NbLiCs$_{2}$S$_{4}$ (space group #2) was studied in r²SCAN+rVV10, where its rms displacement along one axis at 0 K (Cs) equals 0.052 Å, its rms displacement along one axis at 0 K (Li) equals 0.096 Å, its rms displacement along one axis at 0 K (Nb) equals 0.042 Å and its rms displacement along one axis at 0 K (S) equals 0.064 Å. Pb$_{Bi}$ in bismuth iodide (space group #162) (atomic chemical potentials pinned by the products of host decomposition) was studied in r²SCAN+rVV10 with HSE06 band edges, where its formation energy with Fermi level at valence band top (charge -1) equals 2.02 eV. Within r²SCAN, Zr8OsRu (space group P-1) (+0.8% uniaxial strain along [001]) is found to have a lattice constant a of 5.831 Å, a lattice constant b of 5.831 Å, a lattice constant c of 6.675 Å, a density of 8.138 g/cm³, a mean distance to the nearest neighbour of 2.828 Å and a shortest distance from Os to its first shell of neighbours of 2.825 Å. PuLa$_{3}$O$_{4}$Cl$_{4}$ (space group #25) was studied in r²SCAN+U, where its nearest neighbours (Pu–O) equals 2.34 Å, its nearest neighbours (La–O) equals 2.38 Å, its nearest neighbours (Pu–Cl) equals 3.15 Å and its nearest neighbours (La–Cl) equals 3.16 Å. Within r²SCAN, HfTiCr4 (space group F-43m) is found to have a reflectance (450 nm) of 62 %, a reflectance (550 nm) of 66 %, a reflectance (633 nm) of 69 % and a reflectance (650 nm) of 69 %. Within r²SCAN shifted to the HSE06 gap, YCuSe2 (space group P2/m) is found to have a calculated onset above band gap of 0.42 eV, an onset of direct absorption at 10 per μm of 2.60 eV, a direct absorption at 589 nm of 2.6 per μm and an efficiency of an ideal solar cell 0.5 μm thick by direct absorption of 16.7 %. cubic Co$_{2}$MnSi(111)/cubic CaF$_{2}$(111) was studied in r²SCAN+rVV10 with HSE06 band edges (remark: this method failed a lab check: a barrier's change between two metals on one substrate), where its electron barrier equals 2.66 eV and its hole barrier equals 6.83 eV. Y$_{4}$CaSe$_{5}$ (space group #166) was studied in r²SCAN, where its unscreened plasma energy of free electrons equals 3.78 eV, its least unscreened plasma energy over polarisations equals 1.86 eV, its lowest plasmon equals 2.44 eV, its width of clear window above plasmon equals 0.00 eV, its plasmonic quality −ε1/ε2 at 633 nm equals 2.1 and its sunlight absorbed by an opaque piece equals 38 %. Within r²SCAN+rVV10, beta-triniobium octachloride (space group #166) is found to have an energy above hull of 0.0 meV/atom, a cohesive energy of 4.46 eV/atom and a density of 3.87 g/cm³. In the lab, Nb3Cl8 (P-3m1) shows a density of 3.87 g/cm³ (single crystal, X-ray density, Weissenberg X-ray diffraction). ScMoSbO6 (space group Cmmm) was studied in r²SCAN+rVV10, where its energy of formation equals -2.39 eV/atom. Within r²SCAN0, Rb$_{4}$GeP$_{4}$S$_{12}$ (space group #15) is found to have a calculated least direct gap of 4.35 eV. Rb2FeSe3 (space group Cmcm) was studied in r²SCAN+rVV10, where its nearest neighbours (Fe–Se) equals 2.33 Å and its nearest neighbours (Rb–Se) equals 3.47 Å. Within r²SCAN+U, Fe$_{8}$MnZn$_{3}$O$_{16}$ (space group #160) is found to have a shear modulus of 72 GPa and a Young's modulus of 192 GPa. Within r²SCAN shifted to the HSE06 gap, NpPdCaO$_{6}$ (space group #163) is found to have an onset of direct absorption at 1 per μm of 3.37 eV, a calculated onset above band gap of 0.31 eV, an onset of direct absorption at 10 per μm of 3.67 eV, a direct absorption at 589 nm of 0.00 per μm and an efficiency of an ideal solar cell 0.5 μm thick by direct absorption of 2.2 %. Al$_{3}$Pt$_{4}$Sc (space group #166) was studied in r²SCAN, where its electrons per atom (filled shells, Sc 3d) equals 1.7, its band centre from the Fermi level (filled shells, Sc 3d) equals -2.44 eV, its electrons per atom (filled shells, Pt 5d) equals 9.1, its band centre from the Fermi level (filled shells, Pt 5d) equals -4.11 eV, its electrons per atom (filled shells, Al 3p) equals 2.2 and its band centre from the Fermi level (filled shells, Al 3p) equals -4.59 eV. Mg8NiIn2 (space group Immm) was studied in r²SCAN, where its plasma frequency equals 5.34 eV, its rms Fermi velocity equals 8.05 ×10⁵ m/s, its resistivity times mean free path equals 14.9 ×10⁻¹⁶ Ω m², its lowest plasma frequency equals 5.20 eV, its highest plasma frequency equals 5.45 eV and its resistivity times mean free path along best axis equals 14.4 ×10⁻¹⁶ Ω m².